| compound | space group | method | surface energy [J/m2] |
|---|---|---|---|
| HoTeI(013) surface | Pmmn, #59 | r2SCAN+rVV10 | 0.24 |